First-principles data

| Formula | Symmetry | Case | Theory | Result |
|---|---|---|---|---|
| ZrNbGe | No. 129 | - | DFT-r2SCAN | imaginary part of the interband dielectric function at 0.5 eV 44; imaginary part of the interband dielectric function at 0.75 eV 37; imaginary part of the interband dielectric function at 1 eV 33; imaginary part of the interband dielectric function at 1.25 eV 31; imaginary part of the interband dielectric function at 1.5 eV 24; imaginary part of the interband dielectric function at 2 eV 18 |
| BaCaCdSb₂ | No. 36 | - | r2SCAN+rVV10 | theoretical minimum direct band gap 0.83 eV; theoretical band gap with SOC 0.42 eV |
| InSiTe | No. 166 | Te monovacancy (VTe) | r2SCAN+rVV10 with HSE06 band edges | number of unpaired spins in charge state 0 0.00; number of unpaired spins in charge state -1 1 |
| BaPdCuGa | No. 160 | - | TPSS | theoretical electronic band gap 0.00 eV |